Calculations on Li4SeO5 (C2/c) with r2SCAN yield an α_e of 2.53, an electron polaron binding energy of 213 meV, an electron polaron mass of 1.3 m₀, a valence-band Fröhlich constant of 4.70, a polaron binding energy for holes of 411 meV and an effective longitudinal optical phonon frequency of 81 meV.